DFT results

Q: What does Boltzmann equation in r2SCAN+rVV10 give for Cd4Se3S in Pmn21?
A: The off-diagonal share of the lattice thermal conductivity at 300 K from r2SCAN Boltzmann transport is 3.07 %, the ratio of largest to smallest principal lattice thermal conductivity at 300 K from the phonon Boltzmann equation at the r²SCAN level is 1.13, the lowest principal lattice thermal conductivity at 300 K from the phonon Boltzmann equation with r2SCAN force constants is 4.41 W/(m K), the mean relative spectral width of the phonon modes at 300 K from Boltzmann transport theory at the r²SCAN level is 2.54 % and the κ_l,avg (300 K, phonon BTE, r2SCAN) is 4.67 W/(m K).

Task: estimate the Boltzmann equation in r2SCAN result for platinum tin oxide (PtSnO₄) in P2/c.
Answer: off-diagonal share of the lattice thermal conductivity at 300 K from r2SCAN Boltzmann transport 0.53 %, ratio of largest to smallest principal lattice thermal conductivity at 300 K from the phonon Boltzmann equation at the r²SCAN level 1.53, lowest principal lattice thermal conductivity at 300 K from the phonon Boltzmann equation with r2SCAN force constants 28.46 W/(m K), mean relative spectral width of the phonon modes at 300 K from Boltzmann transport theory at the r²SCAN level 0.57 % and κ_l,avg at T = 300 K (r²SCAN) 34.3 W/(m K)

Task: estimate the Boltzmann equation in r2SCAN+rVV10 result for magnesium indium tin arsenide (MgIn₂SnAs₄) in I4̄2m.
Answer: off-diagonal share of the lattice thermal conductivity at 300 K from r2SCAN Boltzmann transport 0.67 %, ratio of largest to smallest principal lattice thermal conductivity at 300 K from the phonon Boltzmann equation at the r²SCAN level 1.01, lowest principal lattice thermal conductivity at 300 K from the phonon Boltzmann equation with r2SCAN force constants 12.55 W/(m K), mean relative spectral width of the phonon modes at 300 K from Boltzmann transport theory at the r²SCAN level 0.87 %, κ_l,avg (300 K, phonon BTE, r2SCAN) 12.64 W/(m K) and orientationally averaged lattice contribution to the thermal conductivity for a crystallite size of 20 nm at 300 K (vdW-corrected r2SCAN) 2.2 W/(m K)

Task: estimate the Boltzmann equation in r2SCAN result for Bi2Si3O9 in P63/m.
Answer: off-diagonal share of the lattice thermal conductivity at 300 K from r2SCAN Boltzmann transport 10.88 %, r2SCAN anisotropy ratio (max/min) of the lattice thermal conductivity κ_L at 300 K 1.12, r2SCAN phonon thermal conductivity κ_ph in the direction of poorest heat conduction at 300 K 2.49 W/(m K), mean relative phonon linewidth at 300 K (r2SCAN) 2.2 % and κ_l,avg (300 K, phonon BTE, r2SCAN) 2.69 W/(m K)

Task: estimate the Boltzmann equation in r2SCAN+rVV10 result for silver cadmium aluminum telluride (AgCdAlTe₃) in Cm.
Answer: off-diagonal share of the lattice thermal conductivity at 300 K from r2SCAN Boltzmann transport 3.58 %, ratio of largest to smallest principal lattice thermal conductivity at 300 K from the phonon Boltzmann equation at the r²SCAN level 1.32, lowest principal lattice thermal conductivity at 300 K from the phonon Boltzmann equation with r2SCAN force constants 1.55 W/(m K), mean relative spectral width of the phonon modes at 300 K from Boltzmann transport theory at the r²SCAN level 3.27 % and isotropically averaged lattice contribution to the thermal conductivity at 300 K (vdW-corrected r2SCAN) 1.7 W/(m K)

Q: What does Boltzmann equation in r2SCAN give for BeCdSi2P4 in I-4?
A: The off-diagonal share of the lattice thermal conductivity at 300 K from r2SCAN Boltzmann transport is 0.34 %, the ratio of largest to smallest principal lattice thermal conductivity at 300 K from the phonon Boltzmann equation at the r²SCAN level is 1.05, the lowest principal lattice thermal conductivity at 300 K from the phonon Boltzmann equation with r2SCAN force constants is 19.56 W/(m K), the mean relative spectral width of the phonon modes at 300 K from Boltzmann transport theory at the r²SCAN level is 0.43 % and the κ_l,avg at T = 300 K (r²SCAN) is 20.2 W/(m K).

Q: What does Boltzmann equation in r2SCAN+rVV10 give for GdH₂Cl in R3̄m?
A: The off-diagonal share of the lattice thermal conductivity at 300 K from r2SCAN Boltzmann transport is 0.64 % and the mean relative spectral width of the phonon modes at 300 K from Boltzmann transport theory at the r²SCAN level is 1.27 %.

Q: What does Boltzmann equation in r2SCAN+rVV10 give for alpha-SnS in Pnma?
A: The off-diagonal share of the lattice thermal conductivity at 300 K from r2SCAN Boltzmann transport is 4.52 %, the lattice thermal conductivity anisotropy κ_max/κ_min at 300 K (dispersion-corrected r2SCAN) is 2.94, the lowest principal lattice thermal conductivity at 300 K from the phonon Boltzmann equation with r2SCAN force constants is 1.43 W/(m K), the mean relative phonon linewidth at 300 K (dispersion-corrected r2SCAN) is 2.2 % and the κ_l,avg (300 K, phonon BTE, r2SCAN) is 2.47 W/(m K).
In the lab, it shows a thermal conductivity of 3.03 W/(m K) (single crystal, 298 K, lattice part, before Se alloying).

Q: What does Boltzmann equation in r2SCAN give for copper mercury selenide (CuHgSe₂) in I4̄2d?
A: The off-diagonal share of the lattice thermal conductivity at 300 K from r2SCAN Boltzmann transport is 6.05 % and the mean relative spectral width of the phonon modes at 300 K from Boltzmann transport theory at the r²SCAN level is 4.58 %.

Q: What does Boltzmann equation in r2SCAN give for Ca2MoO5 in C2?
A: The off-diagonal share of the lattice thermal conductivity at 300 K from r2SCAN Boltzmann transport is 5.08 %, the ratio of largest to smallest principal lattice thermal conductivity at 300 K from the phonon Boltzmann equation at the r²SCAN level is 1.69, the lowest principal lattice thermal conductivity at 300 K from the phonon Boltzmann equation with r2SCAN force constants is 3.86 W/(m K), the mean relative spectral width of the phonon modes at 300 K from Boltzmann transport theory at the r²SCAN level is 2.42 %, the κ_l,avg (300 K, phonon BTE, r2SCAN) is 4.93 W/(m K) and the mean phonon thermal conductivity κ_ph at 300 K and 20 nm grain size calculated with the r2SCAN functional is 2.4 W/(m K).

Task: estimate the Boltzmann equation in r2SCAN result for ZnGa2GeN4 in Pc.
Answer: off-diagonal share of the lattice thermal conductivity at 300 K from r2SCAN Boltzmann transport 0.24 %, ratio of largest to smallest principal lattice thermal conductivity at 300 K from the phonon Boltzmann equation at the r²SCAN level 1.12, lowest principal lattice thermal conductivity at 300 K from the phonon Boltzmann equation with r2SCAN force constants 86.83 W/(m K), mean relative spectral width of the phonon modes at 300 K from Boltzmann transport theory at the r²SCAN level 0.40 %, κ_l,avg (300 K, phonon BTE, r2SCAN) 90.66 W/(m K) and mean phonon thermal conductivity κ_ph at 300 K and 20 nm grain size calculated with the r2SCAN functional 9.4 W/(m K)

Q: What does Boltzmann equation in r2SCAN+rVV10 give for Ge6W8Mo3As6Te5Se2S15 in P3?
A: The off-diagonal share of the lattice thermal conductivity at 300 K from r2SCAN Boltzmann transport is 2.00 %, the mean relative spectral width of the phonon modes at 300 K from Boltzmann transport theory at the r²SCAN level is 0.60 % and the isotropically averaged lattice contribution to the thermal conductivity at 300 K (vdW-corrected r2SCAN) is 22.6 W/(m K).

Q: What does Boltzmann equation in r2SCAN give for Bi₄Ge₃O₁₂ in I4̄3d?
A: The off-diagonal share of the lattice thermal conductivity at 300 K from r2SCAN Boltzmann transport is 22.00 %, the ratio of largest to smallest principal lattice thermal conductivity at 300 K from the phonon Boltzmann equation at the r²SCAN level is 1.00, the r2SCAN phonon thermal conductivity κ_ph in the direction of poorest heat conduction at 300 K is 1.90 W/(m K), the mean relative spectral width of the phonon modes at 300 K from Boltzmann transport theory at the r²SCAN level is 2.85 % and the κ_l,avg (300 K, phonon BTE, r2SCAN) is 1.93 W/(m K).
When it is measured, the thermal conductivity is 2.59 W/(m K) (eulytine, single crystal, 300 K).

Task: estimate the Boltzmann equation in r2SCAN+rVV10 result for calcium lead oxide (CaPb₂O₃) in Pnma.
Answer: off-diagonal share of the lattice thermal conductivity at 300 K from r2SCAN Boltzmann transport 4.09 %, ratio of largest to smallest principal lattice thermal conductivity at 300 K from the phonon Boltzmann equation at the r²SCAN level 4.63, lowest principal lattice thermal conductivity at 300 K from the phonon Boltzmann equation with r2SCAN force constants 1.41 W/(m K), mean relative spectral width of the phonon modes at 300 K from Boltzmann transport theory at the r²SCAN level 2.62 % and isotropically averaged lattice contribution to the thermal conductivity at 300 K (vdW-corrected r2SCAN) 3.89 W/(m K)

Task: estimate the Boltzmann equation in r2SCAN result for strontium lanthanum telluride (SrLa₂Te₄) in I4̄2d.
Answer: off-diagonal share of the lattice thermal conductivity at 300 K from r2SCAN Boltzmann transport 17.36 %, ratio of largest to smallest principal lattice thermal conductivity at 300 K from the phonon Boltzmann equation at the r²SCAN level 1.03, lowest principal lattice thermal conductivity at 300 K from the phonon Boltzmann equation with r2SCAN force constants 1.02 W/(m K), mean relative phonon linewidth at 300 K (r2SCAN) 1.9 % and κ_l,avg (300 K, phonon BTE, r2SCAN) 1.03 W/(m K)

Task: estimate the Boltzmann equation in r2SCAN+rVV10 result for MgTeO₄ in P2/c.
Answer: off-diagonal share of the lattice thermal conductivity at 300 K from r2SCAN Boltzmann transport 2.05 %, ratio of largest to smallest principal lattice thermal conductivity at 300 K from the phonon Boltzmann equation at the r²SCAN level 1.62, lowest principal lattice thermal conductivity at 300 K from the phonon Boltzmann equation with r2SCAN force constants 11.48 W/(m K), mean relative spectral width of the phonon modes at 300 K from Boltzmann transport theory at the r²SCAN level 0.97 % and κ_l,avg (300 K, phonon BTE, r2SCAN) 13.96 W/(m K)

Task: estimate the Boltzmann equation in r2SCAN result for InZnAsTe in R3m.
Answer: off-diagonal share of the lattice thermal conductivity at 300 K from r2SCAN Boltzmann transport 0.57 %, ratio of largest to smallest principal lattice thermal conductivity at 300 K from the phonon Boltzmann equation at the r²SCAN level 1.24, lowest principal lattice thermal conductivity at 300 K from the phonon Boltzmann equation with r2SCAN force constants 10.14 W/(m K), mean relative phonon linewidth at 300 K (r2SCAN) 1.5 % and κ_l,avg (300 K, phonon BTE, r2SCAN) 11.77 W/(m K)

Q: What does Boltzmann equation in r2SCAN give for rubidium palladium oxide (Rb₂PdO₂) in Immm?
A: The off-diagonal share of the lattice thermal conductivity at 300 K from r2SCAN Boltzmann transport is 3.60 %, the ratio of largest to smallest principal lattice thermal conductivity at 300 K from the phonon Boltzmann equation at the r²SCAN level is 10.05, the lowest principal lattice thermal conductivity at 300 K from the phonon Boltzmann equation with r2SCAN force constants is 1.17 W/(m K), the mean relative spectral width of the phonon modes at 300 K from Boltzmann transport theory at the r²SCAN level is 3.03 % and the κ_l,avg at T = 300 K (r²SCAN) is 5.06 W/(m K).

Q: What does Boltzmann equation in r2SCAN+rVV10 give for beryllium zinc tin arsenide (BeZnSn₂As₄) in I4̄2m?
A: The off-diagonal share of the lattice thermal conductivity at 300 K from r2SCAN Boltzmann transport is 0.46 %, the lattice thermal conductivity anisotropy κ_max/κ_min at 300 K (dispersion-corrected r2SCAN) is 1.24, the minimum over directions of the lattice thermal conductivity (LTC) at 300 K using r²SCAN with a dispersion correction is 17.68 W/(m K), the mean relative phonon linewidth at 300 K (dispersion-corrected r2SCAN) is 0.5 % and the κ_l,avg (300 K, phonon BTE, r2SCAN) is 20.48 W/(m K).